Q: What does PET-OMAD-S (machine-learned potential) give for Sc2Se3 [R-3]?
A: The unit cell volume (hexagonal axes) is 713.3 Å³, the number of atoms in the cell is 30 and the volume per atom is 23.78 Å³.